formula & space group & functional & result \\
\hline
AgMgF3 & Pnma & r2SCAN & density of states effective mass for electrons 0.49 m₀; 300 K effective density of conduction-band states NC 8.6e+18 cm^-3; spacing of the two lowest CBs 2.70 eV; hole effective mass 10 m₀; hole density-of-states effective mass 23 m₀; effective valence band density of states (300 K) 2.7e+21 cm^-3 \\
αII-oxovanadium(V) phosphate & - & r²SCAN+rVV10 & density of states effective mass for electrons 5.3 m₀; 300 K effective density of conduction-band states NC 3.1e+20 cm^-3; spacing of the two lowest CBs 0.00 eV; hole effective mass 2.2 m₀; hole density-of-states effective mass 2.4 m₀; effective valence band density of states (300 K) 9.5e+19 cm^-3 \\
TiNaRb2F6 & Immm, No. 71 & r²SCAN+U & density of states effective mass for electrons 17 m₀; 300 K effective density of conduction-band states NC 1.8e+21 cm^-3; energy offset of the next same-spin conduction band 0.00 eV; energy of the opposite-spin conduction band minimum above the CBM 0.62 eV; hole effective mass 35 m₀; hole density-of-states effective mass 11 m₀ \\
C3H2O4 & P4_12_12, No. 92 & r²SCAN+rVV10 & density of states effective mass for electrons 15 m₀; 300 K effective density of conduction-band states NC 1.5e+21 cm^-3; spacing of the two lowest CBs 0.00 eV; hole effective mass 16 m₀; hole density-of-states effective mass 28 m₀; effective valence band density of states (300 K) 3.8e+21 cm^-3 \\
Mg2BaAs2 & Pnma, No. 62 & r²SCAN+rVV10 & density of states effective mass for electrons 0.64 m₀; 300 K effective density of conduction-band states NC 1.3e+19 cm^-3; spacing of the two lowest CBs 0.26 eV; hole effective mass 0.79 m₀; hole density-of-states effective mass 0.92 m₀; effective valence band density of states (300 K) 2.2e+19 cm^-3 \\
HfAg3F7 & Cm, No. 8 & r2SCAN & density of states effective mass for electrons 0.66 m₀; 300 K effective density of conduction-band states NC 1.4e+19 cm^-3; spacing of the two lowest CBs 3.52 eV; hole effective mass 12 m₀; hole density-of-states effective mass 22 m₀; effective valence band density of states (300 K) 2.6e+21 cm^-3 \\
SnTiF6 & C2/c, No. 15 & r2SCAN & density of states effective mass for electrons 14 m₀; 300 K effective density of conduction-band states NC 1.3e+21 cm^-3; spacing of the two lowest CBs 0.00 eV; hole effective mass 1.7 m₀; hole density-of-states effective mass 2.7 m₀; effective valence band density of states (300 K) 1.1e+20 cm^-3 \\
ReSrO4Cl & C2/m, No. 12 & r2SCAN & density of states effective mass for electrons 2.8 m₀; 300 K effective density of conduction-band states NC 1.2e+20 cm^-3; spacing of the two lowest CBs 0.09 eV; hole effective mass 2.3 m₀; hole density-of-states effective mass 11 m₀; effective valence band density of states (300 K) 9.2e+20 cm^-3 \\
TiGaK2Cl6 & P-1, No. 2 & r²SCAN+U+rVV10 & density of states effective mass for electrons 7.8 m₀; 300 K effective density of conduction-band states NC 5.5e+20 cm^-3; energy offset of the next same-spin conduction band 0.00 eV; hole effective mass 14 m₀; hole density-of-states effective mass 10 m₀; effective valence band density of states (300 K) 8.1e+20 cm^-3 \\
Sm2SiAt2 & R-3m & r²SCAN+rVV10 & density of states effective mass for electrons 1.5 m₀; 300 K effective density of conduction-band states NC 4.6e+19 cm^-3; spacing of the two lowest CBs 2.58 eV; hole effective mass 0.72 m₀; hole density-of-states effective mass 1.4 m₀; effective valence band density of states (300 K) 4.3e+19 cm^-3 \\
C15H19BBr2Fe & P-1, No. 2 & r²SCAN+rVV10 & density of states effective mass for electrons 4.1 m₀; 300 K effective density of conduction-band states NC 2.1e+20 cm^-3; spacing of the two lowest CBs 0.01 eV; hole density-of-states effective mass 27 m₀; effective valence band density of states (300 K) 3.5e+21 cm^-3; valence-band separation Ev1 − Ev2 0.00 eV \\
Kurrol's salt potassium metaphosphate & - & r2SCAN & density of states effective mass for electrons 0.55 m₀; 300 K effective density of conduction-band states NC 1e+19 cm^-3; spacing of the two lowest CBs 0.61 eV; hole effective mass 32 m₀; hole density-of-states effective mass 18 m₀; effective valence band density of states (300 K) 1.8e+21 cm^-3 \\
In2CaP2 & R-3m, No. 166 & r²SCAN+rVV10 & density of states effective mass for electrons 0.59 m₀; 300 K effective density of conduction-band states NC 1.1e+19 cm^-3; spacing of the two lowest CBs 0.35 eV; hole effective mass 0.22 m₀; hole density-of-states effective mass 0.40 m₀; effective valence band density of states (300 K) 6.4e+18 cm^-3 \\
Cs2NaAgF6 & Fm-3m & r2SCAN & density of states effective mass for electrons 4.4 m₀; 300 K effective density of conduction-band states NC 2.3e+20 cm^-3; energy offset of the next same-spin conduction band 0.08 eV; hole effective mass 11 m₀; hole density-of-states effective mass 10 m₀; effective valence band density of states (300 K) 8.4e+20 cm^-3 \\
SrGa2Te4 & I422 & r²SCAN+rVV10 & density of states effective mass for electrons 0.22 m₀; 300 K effective density of conduction-band states NC 2.5e+18 cm^-3; spacing of the two lowest CBs 2.36 eV; hole effective mass 0.40 m₀; hole density-of-states effective mass 0.66 m₀; effective valence band density of states (300 K) 1.3e+19 cm^-3 \\
In2LaCsBr6 & R3, No. 146 & r²SCAN+rVV10 & density of states effective mass for electrons 21 m₀; 300 K effective density of conduction-band states NC 2.5e+21 cm^-3; spacing of the two lowest CBs 0.03 eV; hole effective mass 2.9 m₀; hole density-of-states effective mass 2.6 m₀; effective valence band density of states (300 K) 1e+20 cm^-3 \\